DFT results

At the HSEsol level, Pt5In in P-62m shows a unit cell volume (6 atoms) of 92.88 Å³.
At the BEEF-vdW level, Al5N2P3 in R3m shows a unit cell volume (hexagonal axes, 30 atoms) of 493.4 Å³.
At the PET-OMAD-S (machine-learned potential) level, HgO (mercury oxide) in R3m shows a unit cell volume (hexagonal axes) of 301.5 Å³ and a number of atoms in the cell of 18.
At the SevenNet-l3i5 (machine-learned potential) level, Sr2YNbO6 in P4/mmm shows a unit cell volume of 151.6 Å³ and a number of atoms in the cell of 10.
At the rev-vdW-DF2 level, TaTe4Cl in C2/c shows a unit cell volume of 701.8 Å³ and a number of formula units Z of 4.
According to DFT-r2SCAN, ScSi2 (scandium disilicide) in I41/amd has a unit cell volume (Z = 8) of 405.1 Å³.
At the DFT-PBEsol level, Pb2HfNbO6 in I4mm shows a unit cell volume (Z = 2) of 271.9 Å³ and a volume per atom of 13.59 Å³.
According to DFT-r2SCAN, Y2ScAlO6 in R-3 has a unit cell volume (hexagonal axes) of 340.4 Å³ and a number of formula units Z of 3.
At the DFT-r2SCAN level, Ba2VN3 in Cmce shows a unit cell volume of 885.6 Å³ and a number of formula units Z of 8.
At the DFT-PBE level, In2AsSb in P-4m2 shows a unit cell volume of 131.9 Å³ and a number of formula units Z of 1.
According to SevenNet-l3i5 (machine-learned potential), Mg2Sn2As3 in R3m has a unit cell volume (hexagonal axes) of 502.2 Å³, a number of atoms in the cell of 21 and a volume per atom of 23.92 Å³.
At the DFT-r2SCAN level, SrGaAsO in P63mc shows a unit cell volume (Z = 2) of 165.8 Å³.
At the r²SCAN+D3(BJ) level, Y2CBrCl in P1 shows a unit cell volume of 341.7 Å³, a number of formula units Z of 3 and a volume per atom of 22.78 Å³.
At the DFT-PBEsol level, Sn4SeSO6 in R3m shows a unit cell volume (hexagonal axes) of 601.9 Å³, a number of atoms in the cell of 36 and a volume per atom of 16.72 Å³.
According to PET-MAD-S 1.6 (machine-learned potential), MgPd2As in Pnma has a unit cell volume (16 atoms) of 267.5 Å³.
At the DFT-r2SCAN level, MgCdPt4Ga2 in Cmmm shows a unit cell volume of 247.0 Å³ and a number of formula units Z of 2.
At the r²SCAN+rVV10 level, 2H-niobium disulphide shows a unit cell volume of 117.2 Å³, a number of formula units Z of 2 and a volume per atom of 19.54 Å³.
At the DFT-r2SCAN level, La2NiIn5Ga5 in I-4m2 shows a unit cell volume of 598.8 Å³ and a number of atoms in the cell of 26.
According to DFT-HSE06, Ba2Rh2Ga in R-3m has a unit cell volume (hexagonal axes) of 497.3 Å³ and a number of atoms in the cell of 15.
According to PET-OMat-S (machine-learned potential), SrCd2As2 in P-3m1 has a unit cell volume of 132.4 Å³ and a number of formula units Z of 1.
According to r²SCAN+rVV10, TlCrReO8 in P-3 has a unit cell volume of 352.4 Å³, a number of formula units Z of 2 and a volume per atom of 16.02 Å³.
According to DFT-r2SCAN, Ni2O3 (dinickel trioxide) in R-3c has a unit cell volume (hexagonal axes, Z = 6) of 267.0 Å³.
At the r²SCAN+rVV10 level, K2PdSe2 in Immm shows a unit cell volume (Z = 2) of 264.5 Å³.
According to DFT-r2SCAN, GeC5Si2 in Cm has a unit cell volume of 151.9 Å³ and a number of atoms in the cell of 16.